{"formula": "tetragonal Au2 Pt1 Zn1", "sg": "No. 123", "xc": "r²SCAN", "states at Fermi level with spin-orbit coupling [per eV per atom]": 0.17}
{"formula": "tetragonal P1 Te1 U1", "sg": "No. 139", "xc": "r²SCAN", "states at Fermi level with spin-orbit coupling [per eV per atom]": 0.31}
{"formula": "hexagonal B1 Ca1 Ir1", "sg": "No. 187", "xc": "r²SCAN", "states at Fermi level with spin-orbit coupling [per eV per atom]": 0.40, "cohesive energy with spin-orbit coupling [eV/atom]": 5.48}
{"formula": "rhombohedral Cu1 S3 Se1 Sn2", "sg": "No. 166", "xc": "r²SCAN", "states at Fermi level with spin-orbit coupling [per eV per atom]": 0.39}
{"formula": "tetragonal N1 Sc2 Sn1 Ti1", "sg": "No. 123", "xc": "r²SCAN", "states at Fermi level with spin-orbit coupling [per eV per atom]": 0.44}
{"formula": "tetragonal Mo1 Pd2 Pt1", "sg": "No. 139", "xc": "r²SCAN", "states at Fermi level with spin-orbit coupling [per eV per atom]": 0.60}
{"formula": "Cu2Au2Si", "sg": "Fmm2", "xc": "r²SCAN", "states at Fermi level with spin-orbit coupling [per eV per atom]": 0.14}
{"formula": "MgHf4S8", "sg": "C2/m", "xc": "r²SCAN", "states at Fermi level with spin-orbit coupling [per eV per atom]": 0.33, "cohesive energy with spin-orbit coupling [eV/atom]": 5.54}
{"formula": "YPtAu2", "sg": "Cmcm", "xc": "r²SCAN", "states at Fermi level with spin-orbit coupling [per eV per atom]": 0.33}
{"formula": "tetragonal La2 Mg1 Pt4 Zn3", "sg": "No. 115", "xc": "r²SCAN", "states at Fermi level with spin-orbit coupling [per eV per atom]": 0.43, "cohesive energy with spin-orbit coupling [eV/atom]": 4.31}
{"formula": "LaPtAs", "sg": "I41md", "xc": "r²SCAN", "states at Fermi level with spin-orbit coupling [per eV per atom]": 0.41}
{"formula": "tetragonal Au4 Fe1", "sg": "No. 87", "xc": "r²SCAN", "states at Fermi level with spin-orbit coupling [per eV per atom]": 0.44}